Calculated properties

rVV10 run on Hg2SSe [Amm2] finished: unit cell volume = 198.8 Å³, number of formula units Z = 2
optB88-vdW run on CNa6Te [P-6m2] finished: unit cell volume = 202.7 Å³, number of atoms in the cell = 8